Calculated properties

formula	symmetry	functional	λ × mean-squared phonon energy from r2SCAN (SOC correction included, if any) [meV²]	logarithmic average phonon frequency ω_log in r2SCAN, including any spin-orbit correction [meV]
Hf4NbN4	I4/m	Eliashberg theory (on r2SCAN's linear response, with PBEsol's spin-orbit correction)	736	25.7